DFT results

LaAg4ZnAl2 (space group R-3m) by DFT (r2SCAN) -> interband ε2 (3 eV) 11, interband ε2 (5 eV) 5.5
A15 V3Ga (space group Pm-3n) by AM05 -> density of states within about 0.4 eV of the Fermi level 1.462 states/eV per atom, spin polarisation near the Fermi level -4.04 %, largest spin moment on one atom 0.175 μB
CH5NTeZn (space group Pbca) by r2SCAN+rVV10 -> bulk over shear modulus 2.02, longitudinal sound speed 2.85 km/s, transverse sound speed 1.56 km/s, mean sound speed 1.74 km/s, Debye temperature 225 K, minimum lattice thermal conductivity 0.63 W/(m K)
melt-quenched amorphous Zr–Ti–O (26.3 at.% Zr, 7 at.% Ti and 66.7 at.% O) by r2SCAN+rVV10 (remark: a learned potential made the glass) -> Cahill-Pohl minimum thermal conductivity at 300 K 1.1 W/(m K), Cahill-Pohl minimum thermal conductivity at high temperature 1.3 W/(m K), longitudinal speed of sound 6.18 km/s, transverse speed of sound 3.18 km/s
Sr2SiO4 (space group Imma) by DFT (r2SCAN) -> lattice thermal conductivity along a at 300 K by the Boltzmann equation in r2SCAN 2.92 W/(m K), lattice thermal conductivity along b at 300 K by the Boltzmann equation in r2SCAN 2.14 W/(m K), lattice thermal conductivity along c at 300 K by the Boltzmann equation in r2SCAN 1.75 W/(m K), free path beyond which half of the heat is carried at 300 K by the Boltzmann equation in r2SCAN 7.6 nm, mean lattice thermal conductivity with one isotope of each element at 300 K by the Boltzmann equation in r2SCAN 2.28 W/(m K), share of the heat-carrying phonons' scattering that is by four-phonon collisions at 300 K by the Boltzmann equation in r2SCAN 11.9 %
Ca2Co2RhIr2B4 (space group Fmmm) by DFT (r2SCAN) (remark: metallic, and in good metals electrons carry most of the heat) -> bulk over shear modulus 2.16, longitudinal sound speed 5.91 km/s, transverse sound speed 3.16 km/s, mean sound speed 3.53 km/s, Debye temperature 447 K, minimum lattice thermal conductivity 1.2 W/(m K)
YBi2WO8 (space group Cmmm) by DFT (r2SCAN) -> mean Bader basin volume (Y) 13.1 Å³, mean Bader basin volume (Bi) 16.5 Å³, mean Bader basin volume (W) 8.8 Å³, mean Bader basin volume (O) 15.0 Å³
C5H9Br3O2 (space group P2_1/m) by r2SCAN+rVV10 shifted to the HSE06 gap -> refractive index at 589 nm (at 4° from a) 1.64, refractive index at 589 nm (nearly perpendicular to the ab plane) 1.78, refractive index at 589 nm (along b) 1.79
Cu4Zn4Ga (space group I4/mmm) by DFT (r2SCAN) -> nearest neighbours (Cu–Cu) 2.57 Å, nearest neighbours (Zn–Zn) 2.58 Å, nearest neighbours (Cu–Ga) 2.63 Å
Ta2Si (space group I4/mcm), +2.4% uniaxial strain along [100], other dimensions held by DFT (PBEsol) -> density of states within about 0.2 eV of the Fermi level 0.564 states/eV per atom, energy relative to the unstrained cell 9.424 meV/atom, uniaxial stress, positive in tension 7.893 GPa
1L-MoSi2N4/Zn(0001) by r2SCAN+rVV10 -> unrelaxed work of separation 0.362 J/m², spacing 3.41 Å, work function of the contact 4.19 eV, change of vacuum level on adding the sheet -0.353 eV
LiNbO3-type ZnGeO3 (space group R3c), substitutional Sm impurity at the Zn site (Sm_{Zn}), in the growth that favours it most by r2SCAN with HSE06 band edges -> formation energy with Fermi level at valence band top (charge +1) -1.88 eV, formation energy with Fermi level at valence band top (charge 0) 1.78 eV